compound	symmetry	method	result	observed
CuPtTaO6	P42nm	r2SCAN+U	energy above the hull (EAH) 81 meV atom⁻¹; electronic density of states at the Fermi level N(EF) 0.27 per eV per atom; band value of the electronic specific heat coefficient 5.67 mJ/(mol K²); ρ 9.05 g/cm3; DFT+SOC formation energy -1.600 eV per atom	-
Zr6PdGe2	P-62m, no. 189	r2SCAN	energy above the hull (EAH) 71 meV atom⁻¹; E_coh 5.74 eV per atom; electronic density of states at the Fermi level N(EF) 0.87 per eV per atom; band value of the electronic specific heat coefficient 18.36 mJ/(mol K²); ρ 7.24 g/cm3	-
Au8Sn2Si	C2/m, no. 12	r2SCAN	energy above the hull (EAH) 46 meV atom⁻¹; E_coh 3.52 eV per atom; electronic density of states at the Fermi level N(EF) 0.33 per eV per atom; band value of the electronic specific heat coefficient 8.5 mJ/(mol K²); ρ 14.34 g/cm3; DFT+SOC formation energy -0.011 eV per atom	-
Sc2V3Ge4	Pnma, no. 62	r2SCAN	energy above the hull (EAH) 0.0 meV atom⁻¹; E_coh 4.86 eV per atom; electronic density of states at the Fermi level N(EF) 0.37 per eV per atom; band value of the electronic specific heat coefficient 7.83 mJ/(mol K²); ρ 6.13 g/cm3	-
Rb3Ce2MgSe6	C2/m, no. 12	r2SCAN+rVV10	energy above the hull (EAH) 20 meV atom⁻¹; E_coh 4.20 eV per atom; electronic density of states at the Fermi level N(EF) 0.91 per eV per atom; band value of the electronic specific heat coefficient 25.6 mJ/(mol K²); ρ 4.68 g/cm3	-
Ca3Pd3Ag	Cmcm, no. 63	r2SCAN	energy above the hull (EAH) 17 meV atom⁻¹; E_coh 3.67 eV per atom; electronic density of states at the Fermi level N(EF) 0.37 per eV per atom; band value of the electronic specific heat coefficient 6.09 mJ/(mol K²); ρ 5.79 g/cm3	-
Ti2TaNi2Al5	P4/mbm, no. 127	r2SCAN	energy above the hull (EAH) 104 meV atom⁻¹; E_coh 4.92 eV per atom; electronic density of states at the Fermi level N(EF) 0.65 per eV per atom; band value of the electronic specific heat coefficient 15.3 mJ/(mol K²); ρ 5.99 g/cm3; DFT+SOC formation energy -0.455 eV per atom	-
HfZrNiRh	F-43m	r2SCAN	energy above the hull (EAH) 123 meV atom⁻¹; E_coh 6.12 eV per atom; electronic density of states at the Fermi level N(EF) 0.86 per eV per atom; band value of the electronic specific heat coefficient 8.16 mJ/(mol K²); ρ 10.64 g/cm3; DFT+SOC formation energy -0.584 eV per atom	-
Mg3MnN4	Pmn2_1, no. 31	r2SCAN	energy above the hull (EAH) 137 meV atom⁻¹; E_coh 4.12 eV per atom; electronic density of states at the Fermi level N(EF) 0.35 per eV per atom; band value of the electronic specific heat coefficient 6.64 mJ/(mol K²); ρ 3.19 g/cm3	-
Y10Sn3Sb3	P-62m, no. 189	r2SCAN	energy above the hull (EAH) 0.0 meV atom⁻¹; E_coh 4.65 eV per atom; electronic density of states at the Fermi level N(EF) 0.64 per eV per atom; band value of the electronic specific heat coefficient 24.2 mJ/(mol K²); ρ 5.94 g/cm3; DFT+SOC formation energy -0.983 eV per atom	-
Ba3Ag2In	Cmmm, no. 65	r2SCAN	energy above the hull (EAH) 38 meV atom⁻¹; E_coh 2.71 eV per atom; electronic density of states at the Fermi level N(EF) 0.63 per eV per atom; band value of the electronic specific heat coefficient 8.94 mJ/(mol K²); ρ 5.76 g/cm3	-
LuNiSi3	Cmmm, no. 65	r2SCAN	energy above the hull (EAH) 0.0 meV atom⁻¹; E_coh 5.27 eV per atom; electronic density of states at the Fermi level N(EF) 0.23 per eV per atom; band value of the electronic specific heat coefficient 2.70 mJ/(mol K²); ρ 6.76 g/cm3	-
SrNi2In	R3m, no. 160	r2SCAN	energy above the hull (EAH) 133 meV atom⁻¹; E_coh 3.52 eV per atom; electronic density of states at the Fermi level N(EF) 0.58 per eV per atom; band value of the electronic specific heat coefficient 5.44 mJ/(mol K²); ρ 6.09 g/cm3	-
ScZrFe2Si2C	Cm, no. 8	r2SCAN	energy above the hull (EAH) 87 meV atom⁻¹; E_coh 5.75 eV per atom; electronic density of states at the Fermi level N(EF) 0.41 per eV per atom; band value of the electronic specific heat coefficient 6.79 mJ/(mol K²); ρ 5.50 g/cm3	-
Ce3AlCrS7	P6_3, no. 173	r2SCAN	energy above the hull (EAH) 0.0 meV atom⁻¹; E_coh 5.26 eV per atom; electronic density of states at the Fermi level N(EF) 0.10 per eV per atom; band value of the electronic specific heat coefficient 2.9 mJ/(mol K²); ρ 4.45 g/cm3	-
V2WMo5	I4/mmm	r2SCAN	energy above the hull (EAH) 5 meV atom⁻¹; E_coh 5.79 eV per atom; electronic density of states at the Fermi level N(EF) 0.43 per eV per atom; band value of the electronic specific heat coefficient 8.16 mJ/(mol K²); ρ 10.56 g/cm3; DFT+SOC formation energy -0.101 eV per atom	-
Y6PtP2S3	C2/m, no. 12	r2SCAN	energy above the hull (EAH) 49 meV atom⁻¹; E_coh 5.82 eV per atom; electronic density of states at the Fermi level N(EF) 0.47 per eV per atom; band value of the electronic specific heat coefficient 13.4 mJ/(mol K²); ρ 5.48 g/cm3; DFT+SOC formation energy -1.985 eV per atom	-
Sr2PtSn	P21/m	r2SCAN	energy above the hull (EAH) 72 meV atom⁻¹; E_coh 3.94 eV per atom; electronic density of states at the Fermi level N(EF) 0.23 per eV per atom; band value of the electronic specific heat coefficient 2.20 mJ/(mol K²); ρ 6.43 g/cm3; DFT+SOC formation energy -0.781 eV per atom	-
Ba4AgP	P4/mmm, no. 123	r2SCAN	energy above the hull (EAH) 61 meV atom⁻¹; E_coh 2.95 eV per atom; electronic density of states at the Fermi level N(EF) 0.56 per eV per atom; band value of the electronic specific heat coefficient 7.92 mJ/(mol K²); ρ 4.61 g/cm3	-
Ag3Au2Zn	Cmmm, no. 65	r2SCAN	energy above the hull (EAH) 26 meV atom⁻¹; E_coh 2.91 eV per atom; electronic density of states at the Fermi level N(EF) 0.27 per eV per atom; band value of the electronic specific heat coefficient 3.78 mJ/(mol K²); ρ 12.89 g/cm3; DFT+SOC formation energy -0.092 eV per atom	-
LaNi3Ga2	P6/mmm, no. 191	r2SCAN	energy above the hull (EAH) 7 meV atom⁻¹; E_coh 4.43 eV per atom; electronic density of states at the Fermi level N(EF) 0.54 per eV per atom; band value of the electronic specific heat coefficient 7.68 mJ/(mol K²); ρ 8.10 g/cm3	-
Au3GaSi	Cmcm, no. 63	r2SCAN	energy above the hull (EAH) 123 meV atom⁻¹; E_coh 3.53 eV per atom; electronic density of states at the Fermi level N(EF) 0.38 per eV per atom; band value of the electronic specific heat coefficient 4.50 mJ/(mol K²); ρ 9.29 g/cm3; DFT+SOC formation energy 0.014 eV per atom	-
CuO	C2/m, no. 12	r2SCAN	energy above the hull (EAH) 102 meV atom⁻¹; E_coh 4.04 eV per atom; electronic density of states at the Fermi level N(EF) 0.19 per eV per atom; band value of the electronic specific heat coefficient 0.88 mJ/(mol K²); ρ 6.72 g/cm3	CuO (C2/c): density 6.4 g/cm³ (293 to 298 K); CuO (monoclinic, C2/c): cohesive energy 3.8272 eV per atom (0 K)
La2CoInGa	P4/mmm, no. 123	r2SCAN	energy above the hull (EAH) 134 meV atom⁻¹; E_coh 3.97 eV per atom; electronic density of states at the Fermi level N(EF) 0.54 per eV per atom; band value of the electronic specific heat coefficient 6.35 mJ/(mol K²); ρ 6.73 g/cm3	-